DFT (PBEsol) run on D022 TaNi3(100) [I4/mmm, #139], film thickness 5.4 Å finished: work function = 4.62 eV
DFT (PBEsol) run on TiZrCN [P4mm, #99], B at the C position (BC) (next to 5 Ti and 1 Zr), 1 of 8 replaced finished: substitution energy = 0.79 eV